* FePt2Ni (P4/mmm): HSE06 cell volume (4 atoms) 55.11 Å³
* Sc₄AuAg₂Cd (R3̄m): r2SCAN+SOC cell volume V (hexagonal axes) 484.0 Å³, number of formula units Z 3, volume per atom 20.17 Å³
* TiMnS₄ (P2₁/c): MACE-MPA-0 (machine-learned potential) unit cell volume (Z = 2) 195.0 Å³
* In2ScAlO6 (P-6m2): MACE-MPA-0 (machine-learned potential) unit-cell volume 122.7 Å³, number of atoms in the cell 10, volume per atom 12.27 Å³
* W₇Ni (Im3̄m): PBEsol cell volume (16 atoms) 242.4 Å³
* PtAuSn₂ (P3̄m1): optB86b-vdW volume of the unit cell (4 atoms) 86.45 Å³, volume per atom 21.61 Å³
* HfZr₂S₃Se₃ (R3): rev-vdW-DF2 volume of the unit cell (hexagonal axes) 638.6 Å³, number of formula units Z 3
* L12 AlCu₃ (Pm3̄m): EAM (force field) unit cell volume 47.93 Å³, number of atoms in the cell 4, volume per atom 11.98 Å³
* CdMnO₂ (C2/m): PBE unit-cell volume (Z = 2) 98.78 Å³
* ScNbRu₂ (Fm3̄m): r2SCAN conventional cell volume 254.6 Å³, number of atoms in the cell 16
* B1 yttrium nitride: AM05 volume of the unit cell 114.5 Å³, number of formula units Z 4
* LaNiAl (C2/m): MACE-MPA-0 (machine-learned potential) conventional cell volume (Z = 4) 253.5 Å³, volume per atom 21.12 Å³
* Al₂PAs (P3m1): PBE conventional cell volume 88.61 Å³, number of formula units Z 1
* LuSeF (P4/nmm): r2SCAN conventional cell volume (6 atoms) 100.8 Å³
* MgHCl (P4/nmm): rev-vdW-DF2 conventional cell volume (6 atoms) 85.62 Å³
* Er₂Ir₃Ga (R3̄m): PBEsol unit cell volume (hexagonal axes) 311.4 Å³, number of formula units Z 3, volume per atom 17.30 Å³
* NiSn₂ (Pnma): r2SCAN unit cell volume (Z = 4) 240.7 Å³
* La₆Zn₇ (R3̄m): r2SCAN cell volume V (hexagonal axes, 39 atoms) 935.6 Å³
* MgCo₂ (Fd3̄m): EAM (force field) unit cell volume 351.1 Å³, number of formula units Z 8
* MoW3Te8 (P-6m2): rVV10 volume of the unit cell 346.7 Å³, number of formula units Z 1
* TiZnGa₂ (P4/mmm): HSE06 unit-cell volume (Z = 1) 60.07 Å³
* mercury sulfide (Cmc2₁): PBEsol volume of the conventional unit cell 204.3 Å³, number of formula units Z 4
* Ag2ScAsSe4 (Imma): PBEsol conventional cell volume (32 atoms) 666.4 Å³
* CdHgS₂ (R3m): PET-OMat-S (machine-learned potential) conventional cell volume (hexagonal axes) 318.6 Å³, number of formula units Z 3
* Ag5InAsO6 (P312): LDA unit cell volume (Z = 1) 168.5 Å³
* C8H4Sb2 (P21/c): HSE06+D3 conventional cell volume (28 atoms) 489.0 Å³
* chalcopyrite cadmium tin arsenide (I4̄2d): PBE cell volume (16 atoms) 470.7 Å³, volume per atom 29.42 Å³
* Y₂Ag₂Al₃ (C2/m): HSE06 volume of the conventional unit cell 289.2 Å³, number of formula units Z 2
* Sr₃BiN (P6₃/mmc): r2SCAN+rVV10 unit cell volume (20 atoms) 572.6 Å³, volume per atom 28.63 Å³
* Mg4CdHgS6 (P1): PBEsol unit-cell volume 279.8 Å³, number of atoms in the cell 12
* Ti₅Ru₃ (P4/mmm): HSE06 conventional cell volume (8 atoms) 118.4 Å³
* ordered Al₀.₅In₁.₅SSe₂ (Cm): PET-MAD-S 1.6 (machine-learned potential) volume of the conventional unit cell (20 atoms) 640.7 Å³